First-principles data

r²SCAN+U shifted to the HSE06 gap gives MnMgGe₂O₆ in C2/c a static refractive index n(0) of 1.82, an electronic part of the relative permittivity (εel) of 3.31, a RI at 589 nm of 1.85, a long-wavelength birefringence of 0.032, a Δn at 589 nm of 0.033 and a constringence of 33. r²SCAN predicts that hafnium tritelluride (HfTe₃) in P2₁/m has a ħΩ_p of 2.9 eV, an rms electron speed at EF of 0.53 ×10⁶ m/s, an electronic density of states N(EF) for both spin directions of 0.35 per eV per atom, an electron–phonon coupling constant λ of 0.77, a λtr of 0.92 and a λtr-weighted median phonon energy of 11 meV. r²SCAN+U+rVV10 predicts that Cr₂AuSbO₄ in P3 has a largest atomic magnetic moment of 2.41 Bohr magnetons, a magnetic polarization J of 0.00 T, a magnitude of the spin polarisation P at the Fermi energy of 0.00 % and an energy gain of the FM state over the most stable alternative spin configuration of -61 meV per magnetic atom. HSE predicts that SnLi₂SSe₂ in Imm2 has a lowest ω_opt(Γ) (< 0 if imaginary) of 50.29 cm⁻¹. r²SCAN+U predicts that PuCoNaCl₆ in P3̄1c has an energy above hull (E_hull) of 33 meV/atom and a density ρ of 3.81 g cm⁻³. r²SCAN gives Pt₂CoTi in P4/mmm an unscreened free-electron (Drude) plasma energy of 2.91 eV, an unscreened plasma energy (minimum over polarisation directions) of 2.36 eV, a lowest plasmon excitation energy of 11.79 eV, an αs (opaque sample) of 38 %, a VLT (10 nm film) of 10 % and a spectral extent of optical hyperbolicity of 0.00 eV. r²SCAN predicts that PdPt₅Ta₄ in P4/mmm (at the lattice parameters of V₄Pt₅Pd) has an electronic density of states near the Fermi level (within about 0.2 eV) of 0.522 states/eV per atom. optB88-vdW predicts that Hf substituting for Zr in C15 ZrCo2 in Fd-3m (1 in 8) has an electronic density of states near the Fermi level (within about 0.4 eV) of 1.244 states/eV per atom. r²SCAN gives Ga₂LiAsS₂ in I4̄m2 a density ρ of 3.78 g cm⁻³, a formation energy with respect to competing phases of 42 meV/atom and a cohesive energy (E_coh) of 3.58 eV/atom. HSE predicts that SnCu₂Cl₆ in R3̄ has a computed minimum direct band gap of 2.06 eV, a computed SOC-corrected band gap of 2.00 eV and a computed smallest same-k valence-to-conduction gap with SOC of 2.00 eV. HSE predicts that InAg₂Au₃ in P6̄m2 (remark: without LO-TO splitting) has a highest optical phonon frequency at Γ of 156 cm⁻¹. r²SCAN+D3(BJ) predicts that LuYAt₆ in Amm2 has an average distance from Y to its 6 nearest neighbors of 3.145 angstrom. GGA-PBEsol predicts that Sn3SiGe4 in Cm (+3% uniaxial strain along [001]) has a lowest ω_opt(Γ) (< 0 if imaginary) of 37.61 cm⁻¹. r²SCAN+rVV10 with HSE06 band edges predicts that a film of ZrSiO₄(110) [I4₁/amd] on PrOBr(001) [P4/nmm] (remark: 4f levels left out) has an Ev(ZrSiO₄) - Ev(PrOBr) of -1.65 eV and an Ec(ZrSiO₄) - Ec(PrOBr) of -0.54 eV. HSE gives Zn₂Ba₂FrF₉ in R3m a computed band gap Eg of 7.2 eV. r²SCAN gives TaHfN₂ in Pbcm a volume of 11 Å³ per atom.